Simulation summary

formula; space group; system; method; remark; result
tungsten-oxygen glass (25 at.% W and 75 at.% O); -; As replacing W; HSE; "this method missed its lab check; a learned potential made the glass"; "standard deviation over sites of the vertical charge transition level above the VBM, charge 0 to -1 0.31 eV; standard deviation over sites of the vertical charge transition level above the VBM, charge -2 to -1 0.78 eV; standard deviation over sites of the vertical charge transition level above the VBM, charge -3 to -2 0.42 eV"
interface of β-Ga2O3 with β-AlIn0.25Ga0.75O3 on a (010) β-AlIn0.25Ga0.75O3 substrate; -; -; a dielectric-dependent hybrid + spin-orbit coupling; this method failed a lab check: barrier for holes; valence band offset ΔEv (positive if lower in β-AlIn0.25Ga0.75O3) 0.061 eV
KZnSb(10-10) surface; P6_3/mmc; terminated by Zn (out of ZnSb), with Sb (out of ZnSb) and 2 K beneath; r2SCAN+rVV10; -; computed surface band gap 0.39 eV
Ta3RuPt2; Pmma; -; r²SCAN; -; "bare plasma frequency ωpl 4.58 eV; RMS Fermi velocity 3.86 ×10⁵ m/s; ρ0 × λ 9.81 ×10⁻¹⁶ Ω m²; smallest principal plasma frequency 3.52 eV; maximum Drude plasma frequency 5.50 eV; ρλ product along the best axis 6.71 ×10⁻¹⁶ Ω m²"
Na2TeO3 (sodium tellurate(IV)); P2_1/c; -; HSE; -; net spin moment 0.0 μ_B/atom
PbAs2I8; P-1; -; r2SCAN+rVV10; -; "energy above the ground-state hull 25 meV atom⁻¹; cohesive energy 2.21 eV/atom; crystallographic density Dx 5.20 g cm⁻³; ΔHf (incl. SOC) -0.291 eV/atom"
V2H; I41/amd; -; r²SCAN; -; "critical temperature Tc (Coulomb pseudopotential μ* = 0.10) 7.9 K; critical temperature Tc (Coulomb pseudopotential μ* = 0.16) 3.8 K"
Pnma PtSi(101) on P63mc MgTe(11-20); -; -; r2SCAN+rVV10; this method failed a lab check: work of separation; work of separation W_sep 1.34 J m-2